Compound	Space group	Case	Theory	Remark	Calculated band gap E_g [eV]
orthorhombic Pb2SnS3	No. 38	-0.5% uniaxial strain along [001]	r2SCAN+rVV10	-	0.9
CaBiO3	R3	-	HSE06	-	3.1
trigonal Ho2O2Se	No. 164	-	HSE06	4f levels left out	3.1
tetragonal Cs3VBr7	No. 127	-	HSE06	-	1.5
monoclinic ordered Zr0.75Ti0.25Si	No. 6	-	HSE06	-	0.0
rhombohedral TiSHCl	No. 160	-0.8% biaxial strain in the (0001) plane	HSE06+D3	-	2.2
monoclinic B2AsP	No. 8	-	DD-RSH-CAM	-	1.8
tetragonal LaPdSb2(100) surface	No. 129	9.0 Å film	HSE06	-	0.0
monoclinic Rb3TlIn2O6	No. 12	-	HSE06	-	2.8
triclinic Y17Zr6TiO36	No. 1	-	HSE06	-	1.4
Y4ZrAg5	P4/mmm	-	r2SCAN	-	0.0
trigonal YCuS2	No. 156	on the lattice of YCuSe2	HSE06	-	2.8